Calculations on Pm-3m LaAlO3(110) on F-43m InP(110) with r2SCAN+rVV10 with HSE06 band edges yield a barrier height for holes going from LaAlO3 to InP of -2.44 eV and a barrier height for electrons going from InP to LaAlO3 of 1.05 eV.
Calculations on O2 Sb2 Se1 (space group I4/mmm) with SevenNet-0 (machine-learned potential) (remark: without LO-TO splitting) yield a highest optical phonon frequency at Γ of 349 1/cm.
Calculations on C3 Hf2 O1 Zr2 (space group R-3m) with MACE-MPA-0 (machine-learned potential) yield an elastic constant C44 of 136.0 GPa, a Poisson's ratio (Hill) of 0.263, a polycrystalline longitudinal sound velocity of 6.825 km/s, a polycrystalline transverse sound velocity of 3.869 km/s and a θ_D^el of 549.8 K.
Calculations on ScTa2NbC4 (space group P2/m) with r²SCAN yield a real part of the dielectric function at 633 nm of 2.9 and an imaginary part of the dielectric function at 633 nm of 7.2.
With r²SCAN, we obtain for B4 Fr1 H16 Y1 (space group I4_1/a) an Y 4d orbital occupancy per atom of 1.6, a VBM-referenced center of mass of the occupied Y 4d partial DOS of -1.80 eV, a B 2p orbital occupancy per atom of 2.7, a VBM-referenced center of mass of the occupied B 2p partial DOS of -0.79 eV, a H 1s orbital occupancy per atom of 1.0 and a VBM-referenced center of mass of the occupied H 1s partial DOS of -1.97 eV.
Calculations on MgHg5Se4Te2 (space group P3m1) (+2% biaxial strain in the (0001) plane, other dimensions held) with r²SCAN yield a lowest zone-centre optic mode frequency (negative when imaginary) of 15.63 1/cm.
With MS2, we obtain for Hf3 Mo1 Se5 Te3 (space group P3m1) a calculated VBM–CBM gap of 0.00 eV.
With GGA-PBEsol, we obtain for As2 Ba1 Rh1 (space group R-3m) (remark: without LO-TO splitting) a highest optical phonon frequency at Γ of 210 1/cm.
With r2SCAN+rVV10, we obtain for In2 S4 Te1 (space group I4/m) (at 600 K) a κ_ph ∥ a of 1.9 W/m·K, a lattice thermal conductivity along the b axis of 1.9 W/m·K and a c-axis lattice thermal conductivity of 2.1 W/m·K.
With r2SCAN+rVV10, we obtain for Mo1 Ta1 W1 (space group Fmm2) a magnetic moment of 0.00 μ_B/atom.
With r²SCAN, we obtain for Ni6 Se2 Sn1 (space group I4mm) a V/N of 13.9 Å3/atom.
Calculations on F3 Mo1 (space group Pm-3m) with r2SCAN+U shifted to the HSE06 gap yield a direct-transition absorption onset at α = 10 × 10⁴ cm⁻¹ of 5.06 eV, a direct absorption coefficient at 589 nm of 0.00 per μm and a photovoltaic efficiency limit of a 0.5 μm film from direct optical transitions of 0.0 %.
Calculations on Hf1 O5 Si1 Sr1 (space group C2/c) with r²SCAN yield a stiffness matrix element C44 of 33.5 GPa, a stiffness matrix element C55 of 91.3 GPa, a stiffness matrix element C66 of 58.4 GPa, a stiffness matrix element C15 of 50.3 GPa, a stiffness matrix element C25 of 5.6 GPa and a stiffness matrix element C35 of -20.2 GPa.
Calculations on Co1 Ga1 Mn1 V1 (space group P-43m) with r²SCAN yield a theoretical density of 7.92 g/cm^3, an E_compound − E_competing phases of 53 meV atom⁻¹, an E_coh per atom of 4.13 eV per atom and a DOS at the Fermi level of 0.52 per eV per atom.
With r²SCAN, we obtain for Mg1 O7 S2 (space group P-1) a bulk modulus B_0 of 37 GPa.
Calculations on B2 Cr3 V1 (space group Fmm2) (-0.8% uniaxial strain along [001]) with GGA-PBEsol yield a DOS near E_F (about ±0.2 eV) of 0.822 states/eV per atom, a strain energy of 0.845 meV atom⁻¹ and a σ (uniaxial, tension positive) of -3.639 GPa.